Calculated properties

Eliashberg theory (on r2SCAN's linear response, with PBEsol's spin-orbit correction) run on BaPtGe (P213) finished: Sommerfeld coefficient γ in r2SCAN, with any correction for spin-orbit coupling = 1.76 mJ/(mol K²), superconducting temperature by anisotropic Eliashberg theory in r2SCAN, with any correction for spin-orbit coupling = 0.0 K, electron-phonon coupling λ in r2SCAN, with any correction for spin-orbit coupling = 0.19, superconducting temperature by isotropic Eliashberg theory in r2SCAN, with any correction for spin-orbit coupling = 0.0 K, product of λ and the phonons' mean square energy = 42.9 meV², logarithmic mean energy of the phonons that couple in r2SCAN, with any correction for spin-orbit coupling = 11.4 meV
r2SCAN with the coupling to phonons run on Sr3Ni2Cu4P6 (Immm) finished: Sommerfeld coefficient γ in r2SCAN, with any correction for spin-orbit coupling = 17.45 mJ/(mol K²)
r2SCAN with the coupling to phonons run on CaAg10Zn2 (Fmmm) finished: Sommerfeld coefficient γ in r2SCAN, with any correction for spin-orbit coupling = 11.72 mJ/(mol K²)
r2SCAN with the coupling to phonons run on InZr3C2 MAX phase finished: Sommerfeld coefficient γ in r2SCAN, with any correction for spin-orbit coupling = 4.33 mJ/(mol K²)
r2SCAN with the coupling to phonons run on cubic ZnZr3 (Pm-3n), spin-orbit: if heavy finished: Sommerfeld coefficient γ in r2SCAN, with any correction for spin-orbit coupling = 19.55 mJ/(mol K²)
r2SCAN with the coupling to phonons run on ZrNbN (P4/mmm), spin-orbit: if heavy finished: Sommerfeld coefficient γ in r2SCAN, with any correction for spin-orbit coupling = 5.53 mJ/(mol K²)
r2SCAN with the coupling to phonons run on fluorite-type NiSi2, spin-orbit: if heavy finished: Sommerfeld coefficient γ in r2SCAN, with any correction for spin-orbit coupling = 2.44 mJ/(mol K²)
r2SCAN with the coupling to phonons run on A15 Mo3Ge finished: Sommerfeld coefficient γ in r2SCAN, with any correction for spin-orbit coupling = 6.63 mJ/(mol K²)
r2SCAN with the coupling to phonons run on rhombohedral Tc6MoC (R-3), spin-orbit: if heavy finished: Sommerfeld coefficient γ in r2SCAN, with any correction for spin-orbit coupling = 50.35 mJ/(mol K²)
Eliashberg theory (on r2SCAN's linear response, with PBEsol's spin-orbit correction) run on orthorhombic Sc3Sb2Te (Immm) finished: Sommerfeld coefficient γ in r2SCAN, with any correction for spin-orbit coupling = 6.37 mJ/(mol K²), superconducting temperature by anisotropic Eliashberg theory in r2SCAN, with any correction for spin-orbit coupling = 0.0 K, electron-phonon coupling λ = 0.20, superconducting temperature by isotropic Eliashberg theory = 0.0 K, product of λ and the phonons' mean square energy in r2SCAN, with any correction for spin-orbit coupling = 83 meV², logarithmic mean energy of the phonons that couple in r2SCAN, with any correction for spin-orbit coupling = 18.0 meV
r2SCAN with the coupling to phonons run on rhombohedral NiCoSi4 (R-3m) finished: Sommerfeld coefficient γ in r2SCAN, with any correction for spin-orbit coupling = 2.89 mJ/(mol K²)